DFT results

F$_6$GeIr (R$\bar{3}$); HSE06 hybrid DFT (remark: doubtful: it relaxed to a cell whose proportions differ from the given one's by over 8%); unit-cell volume (hexagonal axes, 24 atoms) 342.5 Å³; volume per atom 14.27 Å³
calcium hydride fluoride (CaHF) (P$\bar{4}$3m); DFT (PBEsol); unit cell volume 157.9 Å³; number of formula units Z 4
PbSiY$_2$ (Amm2); WC; volume of the unit cell 198.4 Å³; number of formula units Z 2
TiGeO4 (P63mc); DFT (PBEsol); unit cell volume (Z = 2) 271.6 Å³
lead hafnate (PbHfO$_3$) (Pnma); r2SCAN meta-GGA; unit cell volume (Z = 4) 277.8 Å³
BaCu$_2$O$_2$ (I4$_1$/amd); r2SCAN meta-GGA; unit cell volume 329.7 Å³; number of atoms in the cell 20
MoSe$_2$Te$_2$W (P3m1); rev-vdW-DF2; unit cell volume 137.6 Å³; number of formula units Z 1; volume per atom 22.93 Å³
InPd$_2$Th$_2$ (P4/mbm); r2SCAN meta-GGA; conventional cell volume (10 atoms) 240.4 Å³
CeHf$_7$O$_{16}$ (P1); r2SCAN meta-GGA; volume of the conventional unit cell 275.3 Å³; number of atoms in the cell 24
Cr2PSe3Cl3 (Cc); DFT (PBE); unit cell volume (36 atoms) 881.3 Å³
CoCrO$_6$Tl (P312); DFT (PBEsol); unit cell volume 97.16 Å³; number of atoms in the cell 9
C$_2$N$_2$NbW$_3$ (Pmm2); DFT (PBEsol); unit cell volume (Z = 1) 82.76 Å³; volume per atom 10.35 Å³